Within r2SCAN, tetragonal Y$_{3}$Pt$_{12}$Sn (P4/mmm, #123) is found to have a principal component of the electric field gradient at the tin site of -1.35 ×10²¹ V/m² and a tin electric field gradient (EFG) asymmetry parameter of 0.00.
Within AM05, triclinic Ag$_{2}$ZnSnS$_{3}$Se (P1, #1) is found to have a cell volume per atom of 23 Å³/atom.
Zr2S (Pnnm) (at 300 K) was studied in r2SCAN (remark: metallic, and in good metals electrons carry most of the heat; the lattice part leaves out scattering by electrons, so may be too high), where its electronic thermal conductivity at 300 K from the Wiedemann–Franz law (PBEsol) equals 6.1 W/(m K), its a-axis phonon thermal conductivity κ$_{ph}$ equals 6.0 W/(m K), its b-axis lattice thermal conductivity equals 4.4 W/(m K) and its lattice part of the thermal conductivity along c equals 12 W/(m K).
Cs2Fe2P3O8F7 (Aea2) was studied in r²SCAN+U shifted to the HSE06 gap, where its static refractive index n(0) equals 1.56, its high-frequency dielectric constant equals 2.43, its refractive index at 589 nm equals 1.58, its long-wavelength refractive-index anisotropy equals 0.029, its Δn(589 nm) equals 0.036 and its ν$_{d}$ equals 37.
cubic Ba$_{2}$CaPdO$_{6}$ (Fm-3m, #225) was studied in r2SCAN, where its relative change in magnetic moment per unit volumetric strain, (dM/M)/(dV/V) equals 0.16.
Within r2SCAN, monoclinic TiSi$_{2}$O$_{6}$ (C2/c, #15) is found to have a C44 of 66.2 GPa, a C55 of 71.5 GPa, a C66 of 82.0 GPa, a C15 of 16.1 GPa, a C25 of -4.3 GPa and a C35 of -16.4 GPa.
Within r²SCAN+SOC, cubic VRuAs (F-43m, #216) (remark: The undoped crystal's own electrons and holes change the coefficient by 10 μV/K or more up to 10¹⁹ per cm³ at 600 K and up to 10²⁰ at 900 K, and the second set's often at heavier doping and lower temperature too. Those values, of which some even have their sign reversed, hang on the gap, and on giving electrons and holes the same relaxation time. r2SCAN usually makes a gap too narrow. HSE06 gives these bands a gap of 1.08 eV) is found to have a thermopower S (undoped, T = 300 K) of -128 μV/K, a thermopower S (undoped, T = 600 K) of -47 μV/K and a thermopower S (undoped, T = 900 K) of -32 μV/K.
the tetragonal GdAg$_{2}$ (110) surface (I4/mmm, #139) (13.0 Å slab) was studied in PBEsol, where its nearest-neighbor distance averaged over all atoms equals 2.926 Å, its film thickness (nucleus to nucleus) equals 10.67 Å and its minimum interatomic distance equals 2.869 Å.
D022 NbAl3 (I4/mmm) was studied in r²SCAN+D3, where its cell volume per atom equals 16 Å³/atom.
orthorhombic ordered Rb$_{0.5}$Na$_{0.5}$Mg$_{0.25}$Zn$_{0.75}$As (Fmm2, #42) (pressure: 1.5 GPa) was studied in PET-OMat-S+D3(BJ) (machine-learned potential), where its lowest q = 0 optical phonon frequency ν$_{opt}$ (minus sign if imaginary) equals 71.55 cm-1.
Within r2SCAN, orthorhombic ZnMnInS$_{4}$ (Imma, #74) is found to have a mean Zn Bader volume of 13.9 Å^3, a mean Mn Bader volume of 10.3 Å^3, a mean In Bader volume of 14.4 Å^3 and a mean S Bader volume of 25.3 Å^3.
Valence-band holes in monoclinic AgCuO$_{2}$ (C2/m, #12) was studied in HSE06+SOC, where its highest power factor normalised by the relaxation time at 300 K equals 30 ×10¹⁰ W/(m K² s), its highest power factor normalised by the relaxation time at 600 K equals 67 ×10¹⁰ W/(m K² s) and its highest power factor normalised by the relaxation time at 900 K equals 90 ×10¹⁰ W/(m K² s).